Calculated properties

formula & space group & system & method & result \\
\hline
MgIn$_{2}$SnO$_{6}$ & R3, #146 & temperature: 300, bands: hse06, carriers: electrons, doping: 19 & r²SCAN's bands fitted to HSE06's (with spin-orbit coupling) & band gap of the bands used, in HSE06 with spin-orbit coupling 3.48 eV \\
CrRh2 & P63/mmc & - & DFT-r2SCAN & states at the Fermi level per eV per atom of its element (Cr 3d) 0.58; states at the Fermi level per eV per atom of its element (Rh 4d) 0.72 \\
P63/mmc BaAgSb(0001) on P63/mmc BN(0001) & - & - & r²SCAN+rVV10 with HSE06 band edges & valence offset (film less substrate) 5.32 eV; conduction offset (film less substrate) 0.16 eV \\
Ni$_{2}$ZrGe & P6$_{3}$/mmc, #194 & - & DFT-HSE06 & calculated band gap 0.00 eV \\